Simulation summary

* SrIr2As2(116) (No. 139): r2SCAN+rVV10 surface energy 0.98 J/m²
* Ag3FeF8 (No. 1): r2SCAN+U shifted to the HSE06 gap calculated E_onset − E_g 0.18 eV, threshold energy for direct absorption of 10 per micrometer 1.09 eV, ideal solar cell efficiency for a 0.5 μm thick absorber with direct absorption only 24.9 %
* MgInPuCl6 (P-31c): r2SCAN+rVV10 magnetisation μ_0M 0.22 T
* VFeP (No. 62): DFT-PBEsol formation energy per atom -0.92 eV per atom
* WRe3Co (No. 38): DFT-r2SCAN formation energy per atom 0.17 eV per atom
* CsSrNp2O7 (No. 123): DFT-r2SCAN net spin magnetic moment including spin–orbit interaction 0.83 μB per formula unit
* Ta2VN5 (Pbca): DFT-r2SCAN formation energy per atom -1.09 eV per atom
* YMgB4 (No. 191), superlattice with a 2 + 2 repeat: DFT-PBEsol electronic density of states near the Fermi level (within about 0.4 eV) 0.309 states/eV per atom